orthorhombic UMnO4 [Imma, no. 74], 600 K by r²SCAN+U → a-axis lattice thermal conductivity 3.7 W m-1 K-1, b-axis lattice thermal conductivity 4.2 W m-1 K-1, phonon thermal conductivity parallel to c 2.6 W m-1 K-1